Computed values

We ran PBE on Co₃FeErB (space group No. 191) and found that its conventional cell volume is 148.0 Å³ and its number of formula units Z is 2.
We ran MS2 on TiNbP2 (space group P-3m1) and found that its cell volume V (Z = 1) is 62.94 Å³.
We ran HSE06+D3 on BSeCl (space group No. 38) and found that its unit-cell volume is 158.1 Å³ and its number of formula units Z is 2.
When LuInI6 (space group C2) is calculated with rev-vdW-DF2, the unit-cell volume is 643.5 Å³ and the number of atoms in the cell is 16.
We ran vdW-DF3-opt2 on SnTe (tin telluride) (space group No. 62) and found that its unit cell volume (8 atoms) is 255.0 Å³.
When Ga₃AgPd₄Sr₂ (space group No. 115) is calculated with r²SCAN, the unit cell volume (Z = 1) is 202.6 Å³ and the volume per atom is 20.26 Å³.
When VNi2Si (space group P21/m) is calculated with SevenNet-l3i5 (machine-learned potential), the volume of the unit cell is 91.95 Å³ and the number of atoms in the cell is 8.
When Cu2Zn3(AsO4)3 (space group P-1) is calculated with r²SCAN+U, the unit cell volume (Z = 2) is 536.4 Å³ and the volume per atom is 13.41 Å³.
When SnHgCu₂Se₂STe (space group No. 8) is calculated with HSE06, the cell volume V is 405.1 Å³ and the number of formula units Z is 2.
We ran rVV10 on ZrSe₃ (zirconium triselenide) (space group No. 11) and found that its unit-cell volume (8 atoms) is 198.4 Å³.
We ran r²SCAN+D4 on Al₂Hg₇Cl₈ (space group No. 2) and found that its volume of the unit cell (17 atoms) is 466.1 Å³ and its volume per atom is 27.42 Å³.
We ran r²SCAN on ScLi₂SbS₄ (space group No. 10) and found that its volume of the conventional unit cell (8 atoms) is 154.2 Å³.
We ran r²SCAN on Pt₂Te₃ (space group No. 167) and found that its unit cell volume (hexagonal axes, Z = 6) is 752.1 Å³ and its volume per atom is 25.07 Å³.
We ran r²SCAN on rock-salt tantalum carbide (space group No. 225) and found that its volume of the conventional unit cell is 88.85 Å³ and its number of atoms in the cell is 8.
We ran vdW-DF2 on ScYRb₂Se₂S₂ (space group No. 10) and found that its volume of the conventional unit cell is 234.1 Å³, its number of formula units Z is 1 and its volume per atom is 29.26 Å³.
When ordered Zr₀.₇₅Ti₀.₂₅Se₂ (space group No. 38) is calculated with PBEsol (remark: doubtful: it relaxed to a cell whose proportions differ from the given one's by over 8%), the volume of the unit cell is 619.2 Å³ and the number of atoms in the cell is 24.
When Fe2Ni9Sn (space group P4/mmm) is calculated with r²SCAN, the unit cell volume (Z = 1) is 137.3 Å³.
When Al₃InSb₄ (space group No. 25) is calculated with PBEsol, the unit-cell volume is 243.3 Å³, the number of formula units Z is 1 and the volume per atom is 30.41 Å³.
We ran HSE06 on Ag9Al5Si (space group R3) and found that its unit-cell volume (hexagonal axes) is 814.9 Å³ and its number of atoms in the cell is 45.
When HfSSe (space group No. 12) is calculated with PBE+D3(BJ) (remark: doubtful), the unit cell volume (Z = 4) is 275.5 Å³ and the volume per atom is 22.96 Å³.
When cubic double perovskite InKCs₂Cl₆ is calculated with r²SCAN, the volume of the unit cell (Z = 4) is 1320 Å³.
When YLaGe₃ (space group No. 67) is calculated with r²SCAN, the volume of the unit cell is 485.4 Å³, the number of formula units Z is 4 and the volume per atom is 24.27 Å³.
When CrTiNbN3 (space group P3m1) is calculated with PBEsol, the conventional cell volume (Z = 1) is 56.52 Å³.
We ran MS-B86bl on AlCuNi₂ (space group No. 47) and found that its cell volume is 45.28 Å³ and its number of formula units Z is 1.
When SnTiZrS₆ (space group No. 8) is calculated with MACE-MPA-0+D3(BJ) (machine-learned potential), the volume of the unit cell (18 atoms) is 379.0 Å³.
When 1T-platinum disulfide is calculated with GFN1-xTB (tight binding), the conventional cell volume is 48.18 Å³ and the number of formula units Z is 1.
We ran r²SCAN+SOC on Zn₂Ti₃Zr₃Si (space group No. 189) and found that its conventional cell volume is 163.2 Å³ and its number of atoms in the cell is 9.
We ran PET-OMat-S (machine-learned potential) on Pd₂NiCo₂Si₁₀ (space group No. 71) and found that its unit cell volume is 424.1 Å³, its number of atoms in the cell is 30 and its volume per atom is 14.14 Å³.
We ran PET-OMAD-S (machine-learned potential) on Zn₄S₃Se (space group No. 115) and found that its volume of the unit cell is 159.7 Å³, its number of formula units Z is 1 and its volume per atom is 19.97 Å³.
When RuSc₆Se₂ (space group No. 189) is calculated with PBEsol, the cell volume is 174.2 Å³ and the number of atoms in the cell is 9.
We ran rSCAN on MoSi (space group P4/nmm) and found that its unit cell volume is 55.81 Å³ and its number of formula units Z is 2.
We ran BLYP on PdTi₂N (space group No. 160) and found that its volume of the conventional unit cell (hexagonal axes) is 160.8 Å³ and its number of formula units Z is 3.